Calculated properties

With DFT-HSE06, we obtain for NaAcO2 (R-3m) a theoretical band gap of 4.3 eV.
With r2SCAN+rVV10, we obtain for Cl4 Li2 Mn1 (Cmmm) an energy of formation of -1.9 eV per atom.
With DFT-r2SCAN, we obtain for NbMn2B4 (Immm) a density of 6.58 g/cm³, an energy above competing phases of -14 meV/atom, a cohesive energy of 5.98 eV/atom and a states at Fermi level of 0.25 per eV per atom.
Calculations on bcc Ta (under biaxial strain of +1.5% in the (001) plane) with optB88-vdW yield a density of states within about 0.2 eV of the Fermi level of 1.393 states/eV per atom, a mean Fermi velocity of 5.744 10⁵ m/s, an energy relative to the unstrained cell of 5.337 meV/atom and a mean in-plane stress, positive in tension of 3.055 GPa.